We ran r²SCAN+rVV10 on beta-selenium(IV) oxide and found that its gap slope with pressure is 40.3 meV/GPa, its calculated gap slope with log volume is -1.06 eV, its calculated least direct gap slope with log volume is -0.35 eV and its hydrostatic bulk modulus is 26.4 GPa.
We ran r²SCAN+rVV10 on InS2SbSe [P2_1/m, No. 11] and found that its gap slope with pressure is -242 meV/GPa, its calculated gap slope with log volume is 4.65 eV, its calculated least direct gap slope with log volume is 4.04 eV and its hydrostatic bulk modulus is 19.3 GPa.
When BaLaMnN4 [P2_1/m, No. 11] is calculated with r²SCAN, the gap slope with pressure is 19.8 meV/GPa, the calculated gap slope with log volume is -1.34 eV, the calculated least direct gap slope with log volume is -1.64 eV and the hydrostatic bulk modulus is 67.4 GPa.
We ran r²SCAN on BaRh2Ge4S6 [Pbca] and found that its gap slope with pressure is 27.2 meV/GPa, its calculated gap slope with log volume is -2.16 eV, its calculated least direct gap slope with log volume is -2.16 eV and its hydrostatic bulk modulus is 79.6 GPa.
We ran r²SCAN+U on CaNiO9P2V [Pnma, No. 62] and found that its gap slope with pressure is 1.9 meV/GPa, its calculated gap slope with log volume is -0.16 eV, its calculated least direct gap slope with log volume is -0.27 eV, its log moment slope with log volume is 0.05 and its hydrostatic bulk modulus is 85.9 GPa.
We ran r²SCAN on CaF2 (calcium fluoride) [Fm-3m, No. 225] and found that its gap slope with pressure is 67.0 meV/GPa, its calculated gap slope with log volume is -6.01 eV, its calculated least direct gap slope with log volume is -6.19 eV and its hydrostatic bulk modulus is 89.7 GPa. In the lab, it shows a bulk modulus of 82.71 GPa (single crystal).
We ran r²SCAN+U on AgCoF6Rh [P312, No. 149] and found that its gap slope with pressure is -68.0 meV/GPa, its calculated gap slope with log volume is 3.41 eV, its calculated least direct gap slope with log volume is 3.79 eV, its log moment slope with log volume is 0.00 and its hydrostatic bulk modulus is 50.1 GPa.
We ran r²SCAN+rVV10 on C9H11BrN2O3 [P-1, No. 2] and found that its gap slope with pressure is -48.5 meV/GPa, its calculated gap slope with log volume is 0.69 eV, its calculated least direct gap slope with log volume is 0.66 eV and its hydrostatic bulk modulus is 14.3 GPa.
We ran r²SCAN+rVV10 on Ge2Se3S [Cm] and found that its gap slope with pressure is -230 meV/GPa, its calculated gap slope with log volume is 2.72 eV, its calculated least direct gap slope with log volume is 1.58 eV and its hydrostatic bulk modulus is 11.8 GPa.
When C2H8AsNO3 [P2_1, No. 4] is calculated with r²SCAN+rVV10, the gap slope with pressure is -2.1 meV/GPa, the calculated gap slope with log volume is 0.04 eV, the calculated least direct gap slope with log volume is 0.04 eV and the hydrostatic bulk modulus is 19.1 GPa.
When Ba2MgB2S6 [R-3m] is calculated with r²SCAN, the gap slope with pressure is -65.5 meV/GPa, the calculated gap slope with log volume is 2.60 eV, the calculated least direct gap slope with log volume is 2.60 eV and the hydrostatic bulk modulus is 39.6 GPa.
When Cd3ZnTe4 [P-43m] is calculated with r²SCAN+rVV10, the gap slope with pressure is 79.8 meV/GPa, the calculated gap slope with log volume is -3.58 eV, the calculated least direct gap slope with log volume is -3.58 eV and the hydrostatic bulk modulus is 44.9 GPa.
We ran r²SCAN on warwickite BGaMgO4 and found that its gap slope with pressure is 42.0 meV/GPa, its calculated gap slope with log volume is -6.78 eV, its calculated least direct gap slope with log volume is -6.90 eV and its hydrostatic bulk modulus is 162 GPa.
When AgCrF4 [P2_1/c, No. 14] is calculated with r²SCAN+U, the gap slope with pressure is 19.8 meV/GPa, the calculated gap slope with log volume is -1.06 eV, the calculated least direct gap slope with log volume is -1.15 eV, the log moment slope with log volume is 0.02 and the hydrostatic bulk modulus is 53.5 GPa.
We ran r²SCAN+rVV10 on CdMg4Se5 [P3m1, No. 156] and found that its gap slope with pressure is 48.5 meV/GPa, its calculated gap slope with log volume is -2.49 eV, its calculated least direct gap slope with log volume is -2.49 eV and its hydrostatic bulk modulus is 51.2 GPa.
We ran r²SCAN on O7Rb2Se2 [C2/c, No. 15] and found that its gap slope with pressure is 42.8 meV/GPa, its calculated gap slope with log volume is -0.95 eV, its calculated least direct gap slope with log volume is -1.21 eV and its hydrostatic bulk modulus is 22.1 GPa.